DFT results

tantalum cobalt silicide TaCoSi (space group Pnma, orthorhombic) / r2SCAN+rVV10 / magnetic moment 0.00 μB/atom
Cs2TiBr6 (space group Fm-3m), gap: G0W0 / the Bethe-Salpeter equation (on r2SCAN's bands, from G0W0's gap) / computed energy of the lowest optically active exciton (with Eg from G0W0) 2.70 eV
intermetallic RuIr(011) surface (space group Pmma, orthorhombic) / r2SCAN / surface energy γ 3.04 J/m²
C2H4O3Se (space group P-1, triclinic) / r2SCAN+D4 / crystallographic density Dx 2.53 g/cc / formation energy with respect to competing phases 405 meV per atom